Computed values

At the PBEsol level, CrFe4Co in F-43m (on the lattice of CrFe4Pd) (remark: doubtful) shows a lowest optical phonon at the zone centre (negative if imaginary) of 109.2 cm⁻¹.
According to PET-OMat-S (machine-learned potential), orthorhombic Mo$_4$Ir$_3$Pt in Cmm2 has a lowest optical phonon at the zone centre (negative if imaginary) of 103.5 cm⁻¹.
According to PBEsol, tetragonal Ta$_5$Mn in P4/mmm has a lowest optical phonon at the zone centre (negative if imaginary) of 63.42 cm⁻¹.
According to PBEsol, trigonal In$_5$AlAs$_6$ in P3m1 has a lowest optical phonon at the zone centre (negative if imaginary) of 27.94 cm⁻¹, a mean lattice thermal conductivity at 300 K of 14.62 W/(m K), a lattice thermal conductivity across the c axis at 300 K of 16.15 W/(m K) and a mean lattice thermal conductivity at 300 K with a single isotope of each element of 14.63 W/(m K).
According to BLYP, tetragonal Ag$_4$SSe in P4mm (remark: doubtful: it relaxed to a cell whose proportions differ from the given one's by over 8%) has a lowest optical phonon at the zone centre (negative if imaginary) of 33.37 cm⁻¹.
According to PBEsol, monoclinic Hf$_6$Al$_3$CN$_2$ in C2/m has a lowest optical phonon at the zone centre (negative if imaginary) of 109.1 cm⁻¹.
At the r2SCAN level, tetragonal SrAgSi$_3$ in I4mm (+2.4% biaxial strain in the (110) plane, other dimensions held) shows a lowest optical phonon at the zone centre (negative if imaginary) of 89.88 cm⁻¹.
At the PET-OMAD-S (machine-learned potential) level, rhombohedral NaSr$_2$LiCl$_6$ in R3 shows a lowest optical phonon at the zone centre (negative if imaginary) of 74.45 cm⁻¹.
According to r2SCAN, Cu5S2SeTe2 in R3m has a lowest optical phonon at the zone centre (negative if imaginary) of 31.18 cm⁻¹.
According to HSE12s, orthorhombic Nb$_2$Pd in Fmmm (+0.5% biaxial strain in the (100) plane) has a lowest optical phonon at the zone centre (negative if imaginary) of 76.42 cm⁻¹.
According to r2SCAN, In4AlPSb4 in I-4m2 has a lowest optical phonon at the zone centre (negative if imaginary) of 37.30 cm⁻¹, a mean lattice thermal conductivity at 300 K of 11.91 W/(m K), a lattice thermal conductivity across the c axis at 300 K of 13.72 W/(m K) and a mean lattice thermal conductivity at 300 K with a single isotope of each element of 11.99 W/(m K).
According to MACE-MPA-0 (machine-learned potential), Sr3NiO4 in R-3c has a lowest optical phonon at the zone centre (negative if imaginary) of 76.49 cm⁻¹.